DFT results

HSE06 gives tetragonal BaSO4 (space group I41/amd) a total spin moment of 0.00 μB/formula unit.

r2SCAN gives tetragonal UCo2B2 (space group I4/mmm) a total spin moment of 0.00 μB/formula unit.